First-principles data

CsLiSnSe2 (C2/m, monoclinic) was studied in r²SCAN+rVV10, where its centre of gravity of the occupied Se 4p states with respect to the top of the valence band equals -1.83 eV. Within r²SCAN+rVV10, BiAuIn4Se8 (R3m, rhombohedral) is found to have a centre of gravity of the occupied In 5s states with respect to the top of the valence band of -6.04 eV, a 5p orbital population per In atom (occupied states) of 1.6, a 4p orbital population per Se atom (occupied states) of 4.5 and a centre of gravity of the occupied Se 4p states with respect to the top of the valence band of -2.57 eV.